r2SCAN meta-GGA predicts that tetragonal barium palladium copper antimonide (Ba2PdCu3Sb4) (P-4m2, #115) has a mean atomic volume of 23.9 Å3/atom. GGA-PBEsol predicts that trigonal intermetallic La3In2Ga (P-3m1, #164) (uniaxial strain ε = -1.5% along [11-20]) has a density of electronic states g(E) within roughly 0.2 eV on either side of the Fermi level of 0.633 states/eV per atom, an energy relative to the unstrained structure of 1.135 meV/atom and a uniaxial stress (+ tensile, − compressive) of -0.806 GPa. r2SCAN meta-GGA predicts that tetragonal yttrium cobalt silicide (YCo2Si2) (I4/mmm, #139) has a phonon cutoff energy of 50 meV. r2SCAN meta-GGA predicts that YRh4In6 (I-42m) has a small-sphere absorption in water over the 400–700 nm range of 20 μm²/μm³ and a small-sphere absorption in water over the 700–1350 nm range of 5.7 μm²/μm³. r2SCAN meta-GGA gives orthorhombic intermetallic VNi (Pmm2, #25) an excess volume of the spin-polarised over the non-spin-polarised state of 1.26 % and a magnetic deformation Σ_M of 2.15 %. r2SCAN with HSE06 band edges predicts that Si on Al's site in AgAlO2 (Pna21) (in equilibrium with the phases into which the crystal would decompose) (remark: further charges may be stable) has a formation energy at the VBM for charge state +1 of -1.21 eV. r2SCAN+rVV10 gives rhombohedral barium gallium iodide (BaGa2I6) (R3, #146) a magnetic moment of 0.00 Bohr magnetons per atom. rev-vdW-DF2 predicts that Mo6AlSi (Pm-3) has a density of electronic states g(E) within roughly 0.2 eV on either side of the Fermi level of 0.508 states/eV per atom. r2SCAN meta-GGA gives orthorhombic cerium iridium boride (CeIr2B2) (Fddd, #70) a n(B 2p) per atom summed over filled states of 2.4 and a centroid of the occupied B 2p PDOS (E_F = 0) of -4.47 eV. r2SCAN+rVV10 predicts that trigonal GeAs4STe6 (P-3m1, #164) has a directionally averaged hole effective mass (harmonic mean) of 0.236 mₑ. SevenNet-0 (machine-learned potential) gives rhombohedral rubidium yttrium indium bromide (RbYIn2Br6) (R3, #146) a mean atomic volume of 41.5 Å3/atom. r2SCAN meta-GGA predicts that cubic vanadium indium silicide (V6InSi) (Pm-3, #200) has a R(450 nm) of 56 %, a R(550 nm) of 58 %, a R(633 nm) of 59 % and a R(650 nm) of 59 %.